Crystal; Symmetry; Case; Functional; Remark; Result
InGaTe5; Cmc2_1, #36; -; PET-MAD-S 1.6+D3(BJ) (machine-learned potential); -; bulk elastic modulus 19 GPa
BaPdF5; P-1, #2; -; r2SCAN; -; "energy above hull (E_hull) 2 meV per atom; E_coh per atom 4.20 eV atom⁻¹; D_calc 5.42 g/cc"
Cs2PdPu3O12; C2/m; -; r2SCAN; -; ΔEf -2.21 eV atom⁻¹
black dioptase (CuSiO3); R-3; -; r2SCAN+U+rVV10; -; "maximum local moment m_max 0.71 μB; magnetisation μ0M 0.00 T; magnetic energy difference ΔE = E_other − EFM (lowest-energy other order) -14 meV per magnetic atom"
γ′-Cu3Al(001)/cubic ScAl3(111) junction; -; -; r2SCAN+rVV10; -; "ideal work of separation (W_sep) 2.77 J m-2; minimum distance across the interface d_min 2.44 Å; contact potential 0.439 eV"
ordered Ba0.5Sr0.5Al2O4; P-31m, #162; -; MACE-MPA-0 (machine-learned potential); -; lowest ω_opt(Γ) (< 0 if imaginary) 85.47 cm⁻¹
BaCuScS3; Cmcm, #63; S-site vacancy (VS), site 8f at 0 0.37 0.55; r2SCAN with HSE06 band edges; further charges may be stable; "ZPL (h⁺ capture at q = +1) 1.13 eV; Franck–Condon shift for hole capture at charge +1 0.61 eV; ⟨ħω⟩ (h⁺ capture, initial q = +1) 23 meV; Huang–Rhys factor S (lower bound, hole capture, q = +1) 26.5; classical hole capture barrier (q = +1) 0.11 eV; vertical emission energy for radiative hole capture by the +1 state 0.53 eV"
C7H10I2N2OSe; P-1, #2; -; r2SCAN+rVV10; -; "average Bader volume per C atom 8.6 Å3; average Bader volume per H atom 6.0 Å3; average Bader volume per O atom 20.0 Å3; average Bader volume per N atom 13.1 Å3; average Bader volume per Se atom 34.6 Å3; average Bader volume per I atom 47.1 Å3"
Y6Pd5Sn; Cmmm, #65; -; r2SCAN; -; "average Bader volume per Y atom 15.9 Å3; average Bader volume per Pd atom 28.2 Å3; average Bader volume per Sn atom 31.7 Å3"
KNpS3; Pm-3m; -; r2SCAN+rVV10; -; mean atomic volume 27.3 Å^3/atom
Ca2Ni; C2/m, #12; -; r2SCAN+rVV10; -; "area-normalized exfoliation energy 60.8 meV/Å^2; layer exfoliation energy (ΔE_exf) 239 meV per atom; single-layer electronic density of states at the Fermi energy 0.47 per eV per atom; monolayer WF 2.99 eV; M_tot (monolayer) 0.11 μB per formula unit"
MgHg2CdS4; I-42m; -; r2SCAN+rVV10 and r2SCAN; -; "piezoelectric stress coefficient e33 maximized over crystal orientation 0.63 C/m2; maximum longitudinal piezoelectric coefficient d33* 13.9 pC/N; largest piezoelectric shear constant d 26.5 pC/N; magnitude of dh 0.0 pC/N; piezoelectric voltage constant g33 maximized over crystal orientation 107 mV m/N; largest electromechanical coupling k_t² 3.6 %"